Calculated properties

1. TiVIr$_{6}$ intermetallic (P4/mmm): DFT (r2SCAN) Fermi-level DOS projected onto Ti 3d orbitals (per eV per Ti atom) 0.21, Fermi-level DOS projected onto V 3d orbitals (per eV per V atom) 0.40, Fermi-level DOS projected onto Ir 5d orbitals (per eV per Ir atom) 0.45